Computed values

With PBE+U, we obtain for monoclinic Cr5MnO12 (C2, No. 5) a conventional cell volume (Z = 2) of 486.0 Å³ and a volume per atom of 13.50 Å³.
Calculations on Nb3Ru4Cu (I4/mmm) with HSE06 yield a unit-cell volume of 237.9 Å³ and a number of atoms in the cell of 16.
Calculations on SrTaNO2 (P4mm) with WC yield a volume of the conventional unit cell of 66.58 Å³, a number of formula units Z of 1 and a volume per atom of 13.32 Å³.
With PBEsol, we obtain for triclinic Al3Gd2LaTe6 (P1, No. 1) a unit cell volume (Z = 1) of 319.3 Å³.
Calculations on tetragonal Al8As7Sb (I-42m, No. 121) with MACE-MPA-0 (machine-learned potential) yield a volume of the unit cell of 768.5 Å³ and a number of atoms in the cell of 32.
With r2SCAN, we obtain for monoclinic HNaO4Sc2 (P21/m, No. 11) a volume of the conventional unit cell of 176.3 Å³, a number of atoms in the cell of 16 and a volume per atom of 11.02 Å³.
Calculations on orthorhombic Cd4Se3Te (Amm2, No. 38) with PBE yield a unit-cell volume of 501.9 Å³, a number of formula units Z of 2 and a volume per atom of 31.37 Å³.
With SevenNet-l3i5 (machine-learned potential), we obtain for rhombohedral MnNb2Ti3 (R-3m, No. 166) (remark: doubtful: it relaxed to a cell whose proportions differ from the given one's by over 8%) a unit-cell volume (hexagonal axes) of 288.1 Å³ and a number of atoms in the cell of 18.
Calculations on trigonal CuLaPt2Si2 (P-3m1, No. 164) with MACE-MPA-0 (machine-learned potential) yield a conventional cell volume (Z = 1) of 107.4 Å³.
With HSEsol, we obtain for Li2SnTeO6 (Pnn2) a volume of the unit cell of 213.2 Å³, a number of atoms in the cell of 20 and a volume per atom of 10.66 Å³.
Calculations on tetragonal O4TiZr (I41/a, No. 88) with PBEsol yield a cell volume of 255.1 Å³, a number of formula units Z of 4 and a volume per atom of 10.63 Å³.
Calculations on orthorhombic GeHf2O8Sn (Pmmm, No. 47) with SevenNet-0 (machine-learned potential) yield a volume of the unit cell of 287.0 Å³, a number of formula units Z of 2 and a volume per atom of 11.96 Å³.